DFT results

DFT-PBEsol run on C11b molybdenum digermanide, Y_Mo, 1 in 9 finished: average DOS within approximately ±0.4 eV of the Fermi level = 0.308 states/eV per atom
TASK run on Bi4Ag3MgSr2 [#115], V_Ag^0 (4-fold site), 30-atom cell finished: average DOS within approximately ±0.4 eV of the Fermi level = 0.133 states/eV per atom
DFT-r2SCAN run on AgMg3Zn2 [Amm2] finished: average DOS within approximately ±0.4 eV of the Fermi level = 0.248 states/eV per atom, highest Γ-point phonon frequency of the simulation cell = 300.1 1/cm, mixing energy relative to AgZn5 and AgMg5 in the P-62m structure = -34.86 meV atom⁻¹
HISS run on Ir7Mn4Ge6 [#229], Re_Mn, 1 in 8 (remark: not the ground state) finished: average DOS within approximately ±0.4 eV of the Fermi level = 0.180 states/eV per atom, spin polarization ratio near the Fermi energy = 50.93 %, net magnetic moment of the simulation cell (spin only) = 37.98 μB, largest on-site spin moment = 4.571 μB
HSE12s run on U3O8 [P-31m] (remark: doubtful) finished: average DOS within approximately ±0.4 eV of the Fermi level = 0.253 states/eV per atom, spin polarization ratio near the Fermi energy = 100 %
DFT-r2SCAN run on AgCu5Pt2La4 [#42] finished: average DOS within approximately ±0.4 eV of the Fermi level = 0.616 states/eV per atom, highest Γ-point phonon frequency of the simulation cell = 197.2 1/cm
AM05 run on Mg4Ag2Au4InPb [P2/m] finished: average DOS within approximately ±0.4 eV of the Fermi level = 0.290 states/eV per atom
HSEsol run on Rh4NiPtAl6 [I4/mmm] finished: average DOS within approximately ±0.4 eV of the Fermi level = 0.298 states/eV per atom, mixing energy relative to Rh2NiAl3 and Rh2PtAl3 in the P4/mmm structure = -2.815 meV atom⁻¹
r²SCAN+rVV10 run on Zr4Co7Ge6 [Im-3m], Ni substituting for Ge, 1 in 12 finished: average DOS within approximately ±0.4 eV of the Fermi level = 0.481 states/eV per atom
DFT-PBEsol run on La2PdAs [Cmcm], neutral Pd-on-As antisite, 32-atom cell finished: average DOS within approximately ±0.4 eV of the Fermi level = 0.680 states/eV per atom
DFT-r2SCAN run on VCr3 [P4/mmm] finished: average DOS within approximately ±0.4 eV of the Fermi level = 0.573 states/eV per atom
DFT-PBEsol run on Ti4MoIr3 [I4/mmm] finished: average DOS within approximately ±0.4 eV of the Fermi level = 0.611 states/eV per atom
r²SCAN+D3(BJ)-ATM run on Mo2Pd2GeSi [Pmc21] finished: average DOS within approximately ±0.4 eV of the Fermi level = 0.709 states/eV per atom
DFT-r2SCAN run on CoSr2O2Cl2 [#139], V_Cl^0, 35-atom cell (remark: doubtful: the run may have ended in a false, metastable or unconverged electronic or spin state) finished: average DOS within approximately ±0.4 eV of the Fermi level = 0.229 states/eV per atom, spin polarization ratio near the Fermi energy = -72.37 %, net magnetic moment of the simulation cell (spin only) = 12.9 μB, largest on-site spin moment = 2.295 μB
DFT-PBEsol run on PdTiZr [#63] finished: average DOS within approximately ±0.4 eV of the Fermi level = 0.773 states/eV per atom, G_H = 50.45 GPa, E_Hill = 135.3 GPa, highest Γ-point phonon frequency of the simulation cell = 269.2 1/cm, mixing energy relative to Zr2Pd and Ti2Pd in the I4/mmm structure = 38.31 meV atom⁻¹, Poisson's ratio ν_H in the Hill approximation = 0.341
SOGGA run on YLu3Zr2P6 [Amm2] finished: average DOS within approximately ±0.4 eV of the Fermi level = 0.270 states/eV per atom